Simulation summary

formula	space group	functional	result
AlY3	P63/mmc	DFT-r2SCAN	unit-cell volume (8 atoms) 220.8 Å³
HfNiSn half-Heusler	-	DFT-PBEsol	unit-cell volume (Z = 4) 219.7 Å³
half-Heusler PtSnZr	-	r2SCAN+rVV10	cell volume (12 atoms) 257.3 Å³
Cr2MoN2Nb	P4mm	DFT-PBEsol	conventional cell volume 63.75 Å³; number of atoms in the cell 6